DFT results

According to HSE06, CdZnS2 in R3m has a wavenumber of the lowest-lying optical phonon at the Brillouin zone centre (negative if imaginary) of 37.81 cm^-1.
According to r2SCAN, CuInGeS4 in I-4 (+3% biaxial strain in the (100) plane) has a wavenumber of the lowest-lying optical phonon at the Brillouin zone centre (negative if imaginary) of 79.57 cm^-1, an ε_∞ (isotropic average) of 6.731 and a n_avg (long-wavelength limit, mean over directions) of 2.595.
At the PBEsol level, Ba2SH2 in I4/mmm shows a wavenumber of the lowest-lying optical phonon at the Brillouin zone centre (negative if imaginary) of 69.68 cm^-1, an ε_∞ (isotropic average) of 5.177, a n_avg (long-wavelength limit, mean over directions) of 2.275 and a double refraction (n_e − n_o) of 0.026.
According to r2SCAN, KLiS2Sn in C2/m (at 2 GPa) has a wavenumber of the lowest-lying optical phonon at the Brillouin zone centre (negative if imaginary) of 29.25 cm^-1.
At the r2SCAN+D3(BJ) level, Al4SSe2Te in Pm shows a wavenumber of the lowest-lying optical phonon at the Brillouin zone centre (negative if imaginary) of 62.14 cm^-1.
According to PBEsol, Al5Cu4Ni in P4/mmm has a wavenumber of the lowest-lying optical phonon at the Brillouin zone centre (negative if imaginary) of 83.11 cm^-1.
According to PBEsol, CdHgTe5Zn3 in Imm2 has a wavenumber of the lowest-lying optical phonon at the Brillouin zone centre (negative if imaginary) of 25.30 cm^-1.
According to MACE-MPA-0 (machine-learned potential), ordered Mg0.6Zn0.4O in C2/m (+1.5% biaxial strain in the (010) plane) has a wavenumber of the lowest-lying optical phonon at the Brillouin zone centre (negative if imaginary) of 122.5 cm^-1.